hexagonal hafnium tantalum nitride HfTaN$_{2}$ (P$\bar{6}$m2) / PBEsol / lowest optical phonon at the zone centre (negative if imaginary): 116.6 cm⁻¹ / resistivity from phonons at 300 K (in the basal plane): 30.82 μΩ cm / resistivity from phonons at 300 K (along c): 13.38 μΩ cm / electron-phonon coupling constant λ: 0.420 / electrons' mean free path at 300 K: 6.779 nm
zinc blende indium phosphide (F$\bar{4}$3m), at 8 GPa / PBEsol+D3(BJ) / mean electron effective mass: 0.10 m_e; vs observed: InP (zincblende, F-43m) at ambient pressure: electron mass 0.078 m_e